Simulation summary

Compound  Symmetry  System  Functional  Result  experimental value
Sr₂PtGaGe₂  Imm2, No. 44  -  r²SCAN+rVV10, from the Fermi surface  mean plasma frequency 3.86 eV  -
BN  Fmm2, No. 42  -1.5% (010) biaxial strain  GFN1-xTB (tight binding)  theoretical band gap 3.9 eV  unstrained BN (hexagonal, P63/mmc): band gap = 6.4 eV (approximate)
LiF  -  -  GGA-PBEsol  Hill-averaged shear modulus GH 53.79 GPa; Hill Young's modulus EH 130.1 GPa; single-crystal elastic constant C11 132.9 GPa; single-crystal elastic constant C12 45.44 GPa; single-crystal elastic constant C44 61.76 GPa  shear modulus = 45 GPa, Young's modulus = 118.64 GPa (NaCl structure, polycrystal, 298 K, Voigt-Reuss-Hill average of single-crystal constants, from single-crystal elastic constants), C11 = 114 GPa (single crystal, 298 K, adiabatic), C12 = 43 GPa (single crystal, 298 K), C44 = 63 GPa (rock-salt, single crystal, 293 K)
InAl₂As₂Sb (1 0 0)  Imm2, No. 44  film 4.2 angstroms in thickness  GGA-PBEsol  valence band maximum below the vacuum level 5.3 eV  -